Calculated properties

When Ir3Pt4RhSc4Zn4 in #215 is calculated with vdW-DF-cx, the electronic density of states near the Fermi level (within about 0.4 eV) is 0.386 states/eV per atom.

We ran DFT-HSE06 on W substituting for Mo in Nb2Mo2AlC3 in P63/mmc (6.25% W) and found that its electronic density of states near the Fermi level (within about 0.4 eV) is 0.354 states/eV per atom.